Simulation summary

crystal, space group, functional, result
pyroxene-type BiGaO₃, -, DFT (r2SCAN), unit cell volume 278.4 Å³; number of formula units Z 4; volume per atom 13.92 Å³
CsLuZnF₆, Pnma, PBE0, unit cell volume 601.9 Å³; number of atoms in the cell 36